Bi2SnS4 (C2/m) / r²SCAN+rVV10 / mean Bader effective charge QB of Bi: 1.35 e / mean Bader effective charge QB of Sn: 1.13 e / mean Bader effective charge QB of S: -0.96 e
Y5Ni9Ga3 (P3m1) / DFT (r2SCAN) / mean atomic volume: 16.3 Å^3/atom
Ag2MgCr2O8 (Amm2) / DFT (r2SCAN) / average Bader volume of Ag: 16.7 Å³ / average Bader volume of Mg: 5.6 Å³ / average Bader volume of Cr: 7.4 Å³ / average Bader volume of O: 15.7 Å³
Co3PdNi (R3m), cobalt-site iron (FeCo) (next to 9 Co and 3 Ni), x_Fe = 8.33% / DFT (r2SCAN) / N(E) within ~0.4 eV of EF: 0.885 states/eV per atom / electron spin polarization in an energy window around EF: -65.21 % / maximum local spin moment: 3.080 μ_B